Simulation summary

## Cu3PS4 in Pmn21
a calculation of effective masses (r²SCAN on HSE06's structure, without spin-orbit coupling) results
energy separation to the next band at the valence band maximum: 0.42 eV